At the GGA-PBEsol level, rhombohedral K3Ag3As2 (#166) shows a unit cell volume (hexagonal axes, 24 atoms) of 644.4 Å³ and a volume per atom of 26.85 Å³.

At the GGA-PBEsol level, monoclinic MgHg3Se4 (#6) shows a unit cell volume of 226.4 Å³, a number of formula units Z of 1 and a volume per atom of 28.30 Å³.